Compound	Symmetry	Method	Result
orthorhombic tridymite (SiO$_2$)	C222$_1$	non-SCC DFTB (tight binding)	unit-cell volume 333.8 Å³; number of atoms in the cell 24; volume per atom 13.91 Å³
LaNi4Ag	F-43m	r2SCAN	unit-cell volume (Z = 4) 355.0 Å³